Calculations on 3R-MoSe<sub>2</sub> in #160 with r2SCAN+rVV10 yield a volume of the unit cell (hexagonal axes, Z = 3) of 185.8 Å³.

With DFT (r2SCAN), we obtain for MoAl<sub>5</sub> in #182 a volume of the unit cell of 181.6 Å³ and a number of atoms in the cell of 12.

With DFT-PBEsol, we obtain for Mg<sub>2</sub>PbSiAs<sub>4</sub> in #82 a volume of the unit cell (Z = 2) of 417.0 Å³.

Calculations on MgScAlO<sub>4</sub> in #160 with vdW-DF-cx yield a volume of the unit cell (hexagonal axes, Z = 3) of 229.8 Å³.

Calculations on gamma-In<sub>2</sub>Se<sub>3</sub> in #169 with r2SCAN+rVV10 yield a volume of the unit cell (Z = 6) of 866.4 Å³ and a volume per atom of 28.88 Å³.

With DFT-PBEsol, we obtain for CdTe in #186 a volume of the unit cell (Z = 8) of 548.8 Å³ and a volume per atom of 34.30 Å³.

Calculations on CaCdO<sub>2</sub> in #123 with MACE-MPA-0 (machine-learned potential) yield a volume of the unit cell of 55.23 Å³, a number of formula units Z of 1 and a volume per atom of 13.81 Å³.

Calculations on AcTe<sub>3</sub>S in #129 with vdW-DF-cx yield a volume of the unit cell of 302.7 Å³ and a number of atoms in the cell of 10.

With MACE-MPA-0 (machine-learned potential), we obtain for Li<sub>3</sub>PS<sub>3</sub>O in #8 a volume of the unit cell (Z = 2) of 279.5 Å³.

With DFT (r2SCAN), we obtain for La<sub>4</sub>Ti<sub>3</sub>O<sub>12</sub> in #148 a volume of the unit cell (hexagonal axes, Z = 3) of 702.8 Å³.

With DFT-PBEsol, we obtain for AgBiO<sub>2</sub> in #12 a volume of the unit cell (Z = 4) of 287.2 Å³.

With PBEsol+D3, we obtain for c-BAs a volume of the unit cell of 109.6 Å³ and a number of atoms in the cell of 8.